First-principles data

* Zr3HfTi2Pd6 [Cmmm]: DFT (LDA) (remark: doubtful: it includes the strain energy of another functional's geometry) energy of mixing from ZrTiPd2 and ZrHfPd2 in the P4/mmm structure 3.245 meV/atom